| Crystal | Symmetry | Functional | Unit cell volume [Å³] | Number of atoms in the cell |
|---|---|---|---|---|
| Zn$_5$Be$_3$S$_5$Se$_3$ | P3m1, No. 156 | DFT (LDA) | 287.8 | 16 |